When the lithium oxide LiO2 (P21/c, monoclinic) is calculated with r²SCAN, the mean Bader basin volume (Li) is 3.1 Å³ and the mean Bader basin volume (O) is 14.1 Å³. When the tantalum niobium beryllium boride TaNbBeB (Amm2, orthorhombic) is calculated with r²SCAN, the mean Bader basin volume (Ta) is 14.7 Å³, the mean Bader basin volume (Nb) is 14.6 Å³, the mean Bader basin volume (Be) is 5.0 Å³ and the mean Bader basin volume (B) is 14.1 Å³. When intermetallic NbWCrMn (F-43m, cubic) is calculated with r²SCAN, the mean Bader basin volume (Nb) is 13.4 Å³, the mean Bader basin volume (W) is 17.6 Å³, the mean Bader basin volume (Cr) is 11.7 Å³ and the mean Bader basin volume (Mn) is 12.7 Å³. When intermetallic Sc5Cu2Bi (I4/mcm, tetragonal) is calculated with r²SCAN, the mean Bader basin volume (Sc) is 14.0 Å³, the mean Bader basin volume (Cu) is 27.6 Å³ and the mean Bader basin volume (Bi) is 41.0 Å³.